According to r2SCAN, MoGaO4F (space group No. 129) has a formation energy of -2.2 eV per atom.

According to r²SCAN+rVV10, a cubic praseodymium hexaboride (111)/CsCl-type NdZn(111) stack has a work of separation of 1.94 J/m², a shortest distance across of 2.16 Å and a contact potential of 0.30 eV.

According to HSE06, a chemically disordered alloy of AlAs1−xNx (x = 0.077) (space group No. 216) has a theoretical band gap with spin-orbit coupling of 1.81 eV, a theoretical gap bowing of 5.51 eV and a bowing with spin-orbit coupling of 5.45 eV.

According to r2SCAN, MnSc4Ge8 (space group No. 25) has a states at the Fermi level of 0.41 per eV per atom.

According to r2SCAN, AcIO5 (space group C2/c) has an electrons per atom (filled shells, Ac 6d) of 1.0, a band centre from the valence band top (filled shells, Ac 6d) of -2.96 eV, an electrons per atom (filled shells, Ac 5f) of 0.4, a band centre from the valence band top (filled shells, Ac 5f) of -2.24 eV, an electrons per atom (filled shells, I 5p) of 1.4 and a band centre from the valence band top (filled shells, I 5p) of -6.16 eV.

According to r2SCAN, the β-AlCaNaF6(10-10) surface (terminated by F over F, F and Ca, from the bulk band edges) has a surface electron affinity of 1.7 eV.

According to r2SCAN, AlCrIr2 (space group No. 139) has a mean Bader charge (Ir) of -1.62 e, a mean Bader charge (Cr) of 1.08 e and a mean Bader charge (Al) of 2.17 e.

According to r2SCAN, RhMo (space group No. 11) has a formation energy of -0.2 eV per atom.

According to r²SCAN+rVV10, C13H11ClO4 (space group P-1) has an electron density of states mass of 3.2 m_e, an effective density of conduction states at 300 K of 1.5e+20 per cm³, a distance to the next conduction band of 0.03 eV, a hole mass of 5.9 m_e, a hole density of states mass of 8.1 m_e and an effective density of valence states at 300 K of 5.8e+20 per cm³.

At the r2SCAN level, InNi4Sc5 (space group No. 123) shows an interband ε2 (0.5 eV) of 49, an interband ε2 (0.75 eV) of 22, an interband ε2 (1 eV) of 16, an interband ε2 (1.25 eV) of 12, an interband ε2 (1.5 eV) of 8.3 and an interband ε2 (2 eV) of 8.2.

According to HSE06 + SOC, indium arsenide/In0.1875Al0.6875Ga0.125As0.375Sb0.625, strained to InP (001) has an electron barrier from the first layer into the second of 1.18 eV, a hole barrier from the first layer into the second of -0.191 eV, a theoretical first layer's gap of 0.319 eV and a theoretical second layer's gap of 1.31 eV.

At the DD-RSH-CAM with spin-orbit coupling level, ZnGeAsP (space group No. 24) shows a theoretical band gap of 1.6 eV.

According to r²SCAN+rVV10, AsSeI (space group No. 14) (absolute temperature 600 K) has a median free path (heat carriers) of 5.4 nm, a median speed (heat carriers) of 1.3 km/s and a median lifetime (heat carriers) of 4.0 ps.

At the a learned potential, harmonic, on a structure that the potential relaxed and DFT didn't level, Si2CN4 (space group No. 9) shows a lowest optical phonon at Γ (negative if imaginary) by a learned potential of 133 cm⁻¹, a highest phonon at Γ without the LO shift by a learned potential of 2264 cm⁻¹, a lowest phonon among the waves that double the cell (negative if imaginary) by a learned potential of 33 cm⁻¹, a most imaginary phonon (negative, or 0 if there is none) by a learned potential of 0 cm⁻¹, a top of the phonon spectrum by a learned potential of 2454 cm⁻¹ and a mean phonon frequency by a learned potential of 663 cm⁻¹.

According to r2SCAN, Ir4VTa3 (space group No. 10) has a field gradient Vzz (V) of -4.04 ×10²¹ V/m², a field gradient's asymmetry (V) of 0.05, a quadrupole coupling size (V) of 5.08 MHz and a highest NQR line (V) of 1.09 MHz.

According to SCAN+rVV10, TiMgNa2Te4 (space group No. 10) has a density of states within about 0.2 eV of the Fermi level of 0.164 states/eV per atom.

According to HSE06 + SOC, holes in Ag2MgGeO4 (space group I-4) has a highest power factor over relaxation time (300 K) of 24 ×10¹⁰ W/(m K² s), a highest power factor over relaxation time (600 K) of 30 ×10¹⁰ W/(m K² s) and a highest power factor over relaxation time (900 K) of 28 ×10¹⁰ W/(m K² s).

According to r²SCAN+rVV10, Fm-3m ErAs(100) on F-43m GaP(100) (remark: this method failed a lab check: work of separation) has a work of separation of 0.76 J/m².

At the r2SCAN level, Co3FeTi2 (space group No. 166) shows a field gradient Vzz (Co) of -6.38 ×10²¹ V/m², a field gradient's asymmetry (Co) of 0.10, a quadrupole coupling size (Co) of 64.8 MHz and a highest NQR line (Co) of 13.9 MHz.

According to r²SCAN shifted to the HSE06 gap, GaBaH5 (space group No. 4) has a refractive index at 589 nm (along c) of 1.94, a refractive index at 589 nm (along a) of 1.94 and a refractive index at 589 nm (along b) of 1.95.

According to r2SCAN, InZr4C2S (space group No. 187) has a formation energy of -1.2 eV per atom.

According to PBEsol, CdGePAs (space group No. 24) has an elastic Debye temperature of 292.1 K.

According to r2SCAN, Rb2CaP4O12 (space group I-4) has a hole mass (in the ab plane) of 31 m_e and a hole mass (along c) of 11 m_e.

At the PBEsol level, a neutral Co-site vacancy (next to 10 Co and 2 V) in Co7V (space group No. 225) (calculated in a cell of 32 atoms) (remark: doubtful) shows a density of states within about 0.4 eV of the Fermi level of 1.250 states/eV per atom, a spin polarisation near the Fermi level of -37.63 %, a net spin moment of the cell of 30.93 μB and a largest spin moment on one atom of 1.685 μB.

At the r²SCAN+rVV10 level, Al2Ca4Si2O11 (space group No. 15) shows a theoretical band gap of 5.1 eV.

According to r2SCAN, GaZnFeMn (space group No. 119) has a nearest neighbours (Mn–Fe) of 2.62 Å and a nearest neighbours (Zn–Ga) of 2.62 Å.

According to r2SCAN, Ir2Rh6Nb (space group No. 12) has an interband ε2 (0.5 eV) of 247, an interband ε2 (0.75 eV) of 133, an interband ε2 (1 eV) of 91, an interband ε2 (1.25 eV) of 67, an interband ε2 (1.5 eV) of 53 and an interband ε2 (2 eV) of 36.

At the r2SCAN level, Au2NiBa6 (space group No. 58) shows a mean Bader charge (Ba) of 0.85 e, a mean Bader charge (Ni) of -1.67 e and a mean Bader charge (Au) of -1.71 e.

According to r²SCAN shifted to the HSE06 gap + SOC, YTlNa2Cl6 (space group No. 148) has a refractive index at 589 nm (across c) of 1.76 and a refractive index at 589 nm (along c) of 1.75.

At the r2SCAN level, Sn3Ni12Te (space group No. 123) shows an interband ε2 (3 eV) of 9.0 and an interband ε2 (5 eV) of 8.9.

At the HSE06 level, BaZn3F9 (space group P6/mmm) shows a theoretical gap of one spin of 6.29 eV.

At the PBEsol level, NbCrSr2O6 (space group No. 12) (external pressure of 2 GPa) (remark: not the ground state) shows a lowest optical phonon at the zone centre (negative if imaginary) of 43.15 cm⁻¹.